DFT results

tetragonal Co2 Nb1 Pt1 [P4/mmm] was studied in WC, where its magnetic moment per formula unit equals 0.72 μB.